[DFT-r2SCAN] TiMoPt6 (P4/mmm): unit cell volume = 122.8 Å³, number of formula units Z = 1
[DFT-PBEsol] Be2Nb2O7 (P-1): cell volume V = 114.5 Å³, number of atoms in the cell = 11
[PBE0+SOC] BeCs4P2 (R-3m): conventional cell volume (hexagonal axes, 21 atoms) = 856.7 Å³
[DFT-HSE06] Cs2Li2SeS (P-6m2): unit-cell volume = 176.7 Å³, number of formula units Z = 1
[DFT-PBEsol] Ni3TaGe2 (P6_3/mmc): volume of the conventional unit cell (Z = 2) = 152.5 Å³
[DFT-HSE06] AlIn2BP4 (Amm2): unit-cell volume (16 atoms) = 326.1 Å³
[SCAN] BeS2 (Cccm): cell volume V (12 atoms) = 249.5 Å³, volume per atom = 20.79 Å³
[DFT-r2SCAN] CsFr3Br4I4 (Amm2): conventional cell volume (Z = 2) = 1237 Å³
[optB88-vdW] SnWS4 (Cm): volume of the conventional unit cell (12 atoms) = 262.3 Å³
[DFT-PBE] NiFe2 (Fmmm): conventional cell volume (12 atoms) = 137.2 Å³, volume per atom = 11.43 Å³
[r2SCAN+D3(BJ)-ATM] Y5SnS4 (I4/m): unit-cell volume = 455.2 Å³, number of formula units Z = 2
[DFT-HSE06] InZn6Sr2 (P-3m1): unit cell volume (9 atoms) = 197.7 Å³, volume per atom = 21.96 Å³